| formula | symmetry | method | result |
|---|---|---|---|
| CrB-type ZrNi | - | r²SCAN | unit cell volume (8 atoms) 132.3 Å³ |
| CSe2 | Pnma | HSE06+D3 | volume of the conventional unit cell (Z = 4) 400.1 Å³ |
| Zr-Bi compound ZrBi2 | Pnnm | r2SCAN+rVV10 | volume of the conventional unit cell 644.4 Å³; number of formula units Z 8 |
| Hg2 Se3 Te1 Zn2 | R3m | r²SCAN | volume of the conventional unit cell (hexagonal axes) 661.3 Å³; number of formula units Z 3 |
| Sc4CSeS2 | Cmmm | PET-OMAD-S (machine-learned potential) | unit-cell volume 263.9 Å³; number of atoms in the cell 16; volume per atom 16.49 Å³ |
| cubic BaSnO3 | - | GGA-PBE | unit cell volume (5 atoms) 72.75 Å³ |
| yttrium indium telluride (Y4InTe3) | Cmmm | r2SCAN+rVV10 | cell volume V (16 atoms) 471.5 Å³; volume per atom 29.47 Å³ |
| beta-MnS | F-43m | OFR2 | unit cell volume 159.7 Å³; number of atoms in the cell 8 |
| B5 C1 Si4 Ti10 | Pm | PET-MAD-S 1.6 (machine-learned potential) | volume of the conventional unit cell (20 atoms) 264.6 Å³; volume per atom 13.23 Å³ |
| As3 Ba2 Mn2 P1 Rh2 | C2 | GGA-PBEsol | unit cell volume 394.3 Å³; number of atoms in the cell 20 |
| Ta-Ga compound TaGa4 | Im-3m | GGA-PBEsol | cell volume 214.1 Å³; number of atoms in the cell 10; volume per atom 21.41 Å³ |
| Mg-Ti-Ni compound Mg3TiNi2 | Fd-3m | r²SCAN | unit cell volume (Z = 16) 1546 Å³; volume per atom 16.10 Å³ |